Simulation summary

| compound | space group | case | method | remark | result |
|---|---|---|---|---|---|
| Gd2S3-type Y2O3 | Pnma | - | r2SCAN | - | elastic constant C$_{11}$ 268 GPa; elastic constant C$_{12}$ 97.5 GPa; elastic constant C$_{13}$ 118 GPa; elastic constant C$_{22}$ 354 GPa; elastic constant C$_{23}$ 86.9 GPa; elastic constant C$_{33}$ 203 GPa |
| scandium titanium niobium silicide (ScTiNb$_2$Si$_2$) | Ima2, orthorhombic | - | r2SCAN | - | average volume per atom 17 Å³/atom |
| Mg2Zn3Ti5O15 | Cc | - | r2SCAN+U | - | electronic dielectric constant 5.13; frequency of the lowest-lying optic mode at the zone centre 88 1/cm; maximum phonon frequency ω$_{max}$ at Γ (with NAC) 805 1/cm |
| PbTl$_2$I$_2$Cl$_2$ | I4/mmm, tetragonal | - | r2SCAN+rVV10 | - | minimum lead–chlorine bond distance d$_{min}$ 2.76 Å; minimum lead–iodine bond distance d$_{min}$ 3.17 Å; minimum thallium–iodine bond distance d$_{min}$ 3.32 Å |
| Pt$_2$Al$_3$ intermetallic | P$\bar{3}$m1, trigonal | Ti incorporated on the Pt sublattice ($\mathrm{Ti_{Pt}}$), 1-in-18 replacement | r2SCAN | - | unit cell dimension a 4.228 Å; cell length c 5.202 Å; mean dopant-site bond length (CN = 11) 2.729 Å; change in cell volume per atom 1.046 % |
| yttrium gold oxide (YAu$_3$O$_3$) | R$\bar{3}$c, rhombohedral | - | r2SCAN | - | crystal density 10.47 g/cm3; energy relative to the most stable decomposition products 148 meV atom⁻¹; atomisation energy per atom 4.61 eV atom⁻¹ |
| pyrochlore yttrium pyrogermanate | - | O interstitial ($\mathrm{O_{i}}$) | r2SCAN with HSE06 band edges | - | (−/2−) defect level above the top of the valence band 3.60 eV; (−/2−) defect level below the bottom of the conduction band 1.58 eV |
| C$_{22}$H$_{24}$CuN$_4$O$_4$ | P$\bar{1}$, triclinic | - | r2SCAN+rVV10 | - | occupation n_2p per N atom 3.7; N 2p-band center vs. VBM (occupied states) -6.04 eV; occupation n_1s per H atom 0.7; H 1s-band center vs. VBM (occupied states) -5.91 eV; occupation n_3d per Cu atom 9.3; Cu 3d-band center vs. VBM (occupied states) -2.20 eV |
| monoclinic benzene (C6H6) | P21/c | at 1 GPa | r2SCAN+D3(BJ) | - | CBM effective mass 1.23 m_e |
| Li3Zn2SbO6 | C2/m | - | r2SCAN | - | density of states effective mass for electrons 0.43 m_e; effective conduction band density of states (300 K) 7.1e+18 cm^-3; energy separation between the two lowest conduction bands 3.22 eV; hole effective mass m$_p$* 2.6 m_e; hole density-of-states effective mass 4.9 m_e; effective density of states at the valence band edge at 300 K 2.7e+20 cm^-3 |
| Ba$_2$SrPd$_2$ intermetallic | Immm, orthorhombic | - | r2SCAN | - | density of states at the Fermi level 0.51 per eV per atom |
| Magnéli phase V5O9 | P-1 | - | r2SCAN | - | modulus of elasticity in shear 97 GPa; tensile modulus 252 GPa |
| LiIn2PuBr6 | R-3 | - | r2SCAN+rVV10 shifted to the HSE06 gap | - | long-wavelength limit of the optical refractive index n$_∞$ 1.96; electronic dielectric constant 3.84; refractive index at a wavelength of 589 nm 2.01; birefringence Δn at long wavelengths 0.059; birefringence value (Δn) at λ = 589 nm 0.066; Abbe value 25 |
| Sn4S5Te3 | P3m1 | - | rVV10 | - | average volume per atom 27 Å³/atom |
| Ba$_3$Ag$_4$Al$_7$ intermetallic | C2/m, monoclinic | - | r2SCAN | - | elastic constant C$_{46}$ 7.1 GPa |
| Ti2CAs | R3m | - | PBEsol | - | Debye temperature (elastic) 518.7 K |
| Cd$_3$MgSeSTe$_2$ | Cm, monoclinic | - | evGW@r2SCAN | - | calculated lowest direct bandgap 2.107 eV |
| zircon-type hafnium silicate | - | N-P pair ($\mathrm{N_{O}}$–$\mathrm{P_{Si}}$) | r2SCAN | N_O–P_Si(-4) has rearranged away from the named sites; some electrons of N_O–P_Si(-4) may be the host's own | metastable (3−/4−) defect level above the top of the valence band 5.26 eV |
| P21/c Mg3P2O8(011) on P21 HfZrO4(102) [ferroelectric hafnia (210)], fit 2 | - | - | r2SCAN+rVV10 | - | work of separation (WoS) 1.32 J m⁻²; closest atomic contact across the interface 1.96 Å; potential step due to the interface dipole 0.177 eV |
| KLiMgS2 | C2/m | - | r2SCAN | - | E$_{hull}$ 5 meV atom⁻¹; atomisation energy per atom 3.56 eV atom⁻¹; crystal density 1.89 g/cm3 |
| hafnium nickel silicide (HfNiSi) | Pnma, orthorhombic | (101) surface | RPBE | - | RPBE adsorption energy of C 1.92 eV |
| HfZrO4 | Pc | Al on Hf's site next to Sc on Hf's site, an ordered alloy | PBE0 | the host may rearrange around Al_Hf–Sc_Hf(0) | (0/2−) defect level above the top of the valence band 1.97 eV |
| Co$_2$Sn$_3$ intermetallic | P$\bar{3}$m1, trigonal | - | LDA | - | average volume per atom 17 Å³/atom |
| tungsten silver selenide (W$_6$AgSe$_8$) | R$\bar{3}$, rhombohedral | - | r2SCAN | - | E$_f$ -0.3 eV atom⁻¹ |
| Zr2Pd3Cu2 | C2/m | - | r2SCAN | - | partial DOS of Zr 4d states at E$_F$ per eV and Zr atom 0.71; partial DOS of Pd 4d states at E$_F$ per eV and Pd atom 0.12; partial DOS of Cu 3d states at E$_F$ per eV and Cu atom 0.12 |
| rubidium protactinium oxide (Rb$_6$PaO$_6$) | R$\bar{3}$, rhombohedral | - | r2SCAN | - | product of resistivity and electron mean free path along the least favourable axis 99.8 ×10⁻¹⁶ Ω m²; current spin polarization -100 % |
| PuReB2 | Pnma | - | r2SCAN | - | abs(m$_{spin}$) on Pu (SOC) 3.91 μ_B |
| silver iron fluoride (Ag$_4$FeF$_8$) | C2/m, monoclinic | - | r2SCAN | - | average spin moment per Fe atom including induced moments 3.99 μ_B |
| Cu$_3$Ge$_{15}$O$_{26}$ | P1, triclinic | - | r2SCAN | - | middle principal plasma frequency normalised by the highest 0.72; solar absorptance of a flat surface 75 %; T$_{vis}$ (daylight, 200 nm thick film) 2 %; Q$_{LSP}$ (−ε′/ε″) at 555 nm 0.00; optical reflectance for 555 nm light 21 %; polarised reflectance contrast ΔR at 555 nm 8 points |
| VMo$_2$ intermetallic | Cmcm, orthorhombic | - | r2SCAN | - | Bader volume averaged over V sites 11.1 Å3; Bader volume averaged over Mo sites 16.7 Å3 |
| titanium nickel phosphide (TiNi$_2$P$_2$) | P$\bar{3}$m1, trigonal | - | r2SCAN | - | imaginary part of the interband dielectric function at 0.5 eV 50; imaginary part of the interband dielectric function at 0.75 eV 18; imaginary part of the interband dielectric function at 1 eV 16; imaginary part of the interband dielectric function at 1.25 eV 18; imaginary part of the interband dielectric function at 1.5 eV 19; imaginary part of the interband dielectric function at 2 eV 20 |
| silver niobium sulfide (AgNbS$_4$) | P1, triclinic | - | r2SCAN | - | density of states effective mass for electrons 6.1 m_e; effective conduction band density of states (300 K) 3.8e+20 cm^-3; energy separation between the two lowest conduction bands 0.07 eV; hole effective mass m$_p$* 1.5 m_e; hole density-of-states effective mass 2.8 m_e; effective density of states at the valence band edge at 300 K 1.2e+20 cm^-3 |